## monoclinic AgMgInTe₃ (Cm, monoclinic)
r2SCAN+rVV10, without spin-orbit coupling, at 300 K results
electron density-of-states effective mass: 0.14 m_e
density of states effective mass of holes m_dh: 1.84 m_e

## RbKBi(BO3)(CO3) (R-3m)
r2SCAN+rVV10 results
electron density-of-states effective mass: 1.31 m_e
density of states effective mass of holes m_dh: 3.18 m_e
smallest splitting between the lowest and next conduction bands near the conduction band minimum: 0.33 eV
m*_e along the lightest axis: 0.53 m_e
largest principal value of the conduction-band effective mass tensor: 0.98 m_e
energy of the lowest opposite-spin conduction state above the conduction band minimum: 0.00 eV

## Li2SiS3 (Cmc21)
r²SCAN results
electron density-of-states effective mass: 1.63 m_e
density of states effective mass of holes m_dh: 2.74 m_e
smallest splitting between the lowest and next conduction bands near the conduction band minimum: 0.25 eV
m*_e along the lightest axis: 0.51 m_e
largest principal value of the conduction-band effective mass tensor: 0.87 m_e
energy of the lowest opposite-spin conduction state above the conduction band minimum: 0.00 eV